{"compound": "VWN2", "space_group": "Imm2", "method": "DFT (PBE)", "cell volume V [Å³]": 76.07, "number of atoms in the cell": 8}
{"compound": "Cs2CdI4", "space_group": "I-42d", "method": "r²SCAN+rVV10", "unit cell volume [Å³]": 1473, "number of formula units Z": 4}
{"compound": "BaAgAs", "space_group": "P63/mmc", "method": "DFT (PBEsol)", "conventional cell volume [Å³]": 161.4, "number of formula units Z": 2, "volume per atom [Å³]": 26.90}
{"compound": "LiVO3", "space_group": "R3c", "method": "r²SCAN+rVV10", "unit-cell volume (hexagonal axes, Z = 6) [Å³]": 279.3}
{"compound": "CaAg2GeS4", "space_group": "I222", "method": "PET-OMAD-S (machine-learned potential)", "unit cell volume [Å³]": 335.4, "number of formula units Z": 2}
{"compound": "GdAs23Te12Se24", "space_group": "Cm", "method": "r²SCAN+rVV10", "volume of the unit cell [Å³]": 3164, "number of formula units Z": 2}
{"compound": "ZrGe2SiO8", "space_group": "P3", "method": "DFT (PBEsol)", "conventional cell volume [Å³]": 232.6, "number of formula units Z": 1}
{"compound": "Lu6FeSb2", "space_group": "P-62m", "method": "r2SCAN meta-GGA", "volume of the conventional unit cell [Å³]": 225.5, "number of formula units Z": 1}